Simulation summary

formula & space group & functional & result \\
\hline
cubic Y$_{3}$Sc$_{2}$Al$_{3}$O$_{12}$ & Ia$\bar{3}$d, cubic & rev-vdW-DF2 & conventional cell volume 1886 Å³; number of formula units Z 8; volume per atom 11.79 Å³ \\
hexagonal VWSi & P$\bar{6}$2m, hexagonal & PET-OMat-S (machine-learned potential) & conventional cell volume 128.1 Å³; number of formula units Z 3; volume per atom 14.24 Å³ \\
trigonal Pb$_{4}$S$_{3}$Se$_{3}$Te$_{2}$ & P3m1, trigonal & rVV10 & conventional cell volume 344.5 Å³; number of formula units Z 1 \\
CaMgAl2 & Fm-3m & PBEsol & conventional cell volume 339.9 Å³; number of atoms in the cell 16 \\
Ta5NbN6 & P-6 & PBE & conventional cell volume 138.4 Å³; number of atoms in the cell 12; volume per atom 11.53 Å³ \\
orthorhombic Ag$_{2}$GeS$_{3}$ & Cmc2$_{1}$, orthorhombic & PBE & conventional cell volume 551.9 Å³; number of formula units Z 4 \\
CsCl-type TlI & Pm$\bar{3}$m, cubic & r2SCAN & conventional cell volume (2 atoms) 76.32 Å³ \\
tetragonal BaLaIn$_{2}$ & P4/mmm, tetragonal & PBEsol & conventional cell volume 131.5 Å³; number of formula units Z 1 \\
B4 MgO & - & PBEsol & conventional cell volume (Z = 2) 47.33 Å³ \\
HP-Bi$_{2}$O$_{3}$ & P31c, trigonal & r²SCAN+D4 & conventional cell volume 313.4 Å³; number of atoms in the cell 20 \\
tetragonal Sr$_{2}$ZrSnO$_{6}$ & P4mm, tetragonal & SevenNet-0 (machine-learned potential) & conventional cell volume (10 atoms) 144.1 Å³ \\
cubic TaCo$_{2}$ & Fd$\bar{3}$m, cubic & EAM (force field) & conventional cell volume 312.6 Å³; number of atoms in the cell 24 \\